We ran r²SCAN+rVV10 with HSE06 band edges on monoclinic Nb6C5(021) on top of tetragonal PbTiO3(100) (remark: this method failed a lab check: a barrier's change between two metals on one substrate) and found that its electron barrier is 0.29 eV and its hole barrier is 2.57 eV.

We ran HSE06 on ordered HgSe0.25S0.75 (Pmn2_1) and found that its computed least direct gap is 0.30 eV, its computed band gap with spin-orbit coupling is 0.28 eV and its computed least direct gap with spin-orbit coupling is 0.28 eV.

When calcium vanadium selenide (CaVSe3) (Pnma) is calculated with r²SCAN+rVV10, the net moment is 0.20 μB/atom.

We ran r²SCAN shifted to the HSE06 gap on francium potassium scandium fluoride (Fr2KScF6) (Fm-3m) and found that its onset of direct absorption at 10 per μm is 9.07 eV, its direct absorption at 589 nm is 0.00 per μm and its efficiency of an ideal solar cell 0.5 μm thick by direct absorption is 0.0 %.

We ran HSE06+SOC on an In0.125Al0.1875Ga0.6875Sb/InAs heterostructure, (001) orientation, at the in-plane lattice constant of InAs and found that its electron barrier from the first layer into the second is -1.01 eV, its hole barrier from the first layer into the second is 0.574 eV, its computed first layer's gap is 0.732 eV and its computed second layer's gap is 0.300 eV.

We ran PBEsol on lutetium scandium carbide (LuSc3C3) (R3c) and found that its volume is 13.5 Å³/atom.

When rhombohedral Sb2Te2Se(0001) deposited on hexagonal BeO(11-20) is calculated with r²SCAN+rVV10, the work of separation is 0.26 J/m², the shortest distance across is 3.29 Å and the interface dipole is 0.16 eV.

When CaZnIn2 (Cmcm) is calculated with r²SCAN, the states at the Fermi level per eV per atom of its element (Ca 3d) is 0.37, the states at the Fermi level per eV per atom of its element (Zn 3d) is 0.009, the states at the Fermi level per eV per atom of its element (In 5s) is 0.076 and the states at the Fermi level per eV per atom of its element (In 5p) is 0.30.